an a-Nb0.6Ta0.4O2.5/Ge stack was studied in r2SCAN with hybrid band edges (remark: a learned potential made the glass; this method failed its lab check), where its conduction band offset (Nb0.6Ta0.4O2.5 relative to Ge) equals 1.093 eV and its valence band offset (barrier for holes) equals 3.344 eV.
cubic MgPd (110) on ferroelectric orthorhombic ZrO2 (110), lattice match 2 was studied in r2SCAN+rVV10 with HSE06 band edges (remark: this method failed a lab check: a barrier's change between two metals on one substrate), where its barrier height ΦBn equals 1.46 eV and its barrier height ΦBp equals 4.04 eV.
hexagonal Co (10-11) on chalcopyrite AgAlTe2 (110) was studied in r2SCAN+rVV10 with HSE06 band edges (remark: this method failed a lab check: a barrier's change between two metals on one substrate), where its barrier height ΦBn equals 0.88 eV and its barrier height ΦBp equals 1.08 eV.
MAX-phase Ti2GaN (0001) on tetragonal CuGaTe2 (103) was studied in r2SCAN+rVV10 with HSE06 band edges (remark: this method failed a lab check: a barrier's change between two metals on one substrate), where its barrier height ΦBn equals 0.706 eV and its barrier height ΦBp equals 0.494 eV.